DFT results

Crystal; Symmetry; Case; Theory; Result
La2PdNiBi2; P-6m2; -; TM; density of states within about 0.2 eV of the Fermi level 0.471 states/eV per atom
Ti3Ru; Immm; -2% equibiaxial strain in (001); HLE17; "density of states within about 0.2 eV of the Fermi level 1.263 states/eV per atom; mean Fermi velocity 2.588 10⁵ m/s"
C49 HfSi2; Cmcm; +1.5% (010) biaxial strain, out-of-plane dimension fixed; DFT-r2SCAN; "density of states within about 0.2 eV of the Fermi level 0.244 states/eV per atom; energy relative to the unstrained cell 8.079 meV/atom; mean in-plane stress, positive in tension 5.162 GPa"
ordered Si0.5Sn0.5; P3m1; +2.4% (10-10) biaxial strain, out-of-plane dimension fixed; DFT-r2SCAN; "density of states within about 0.2 eV of the Fermi level 0.135 states/eV per atom; Drude plasma energy (mean over directions) 1.561 eV; resistivity times mean free path, ρλ (mean over directions) 108.8 10⁻¹⁶ Ω m²; energy relative to the unstrained cell 13.35 meV/atom; mean in-plane stress, positive in tension 3.117 GPa"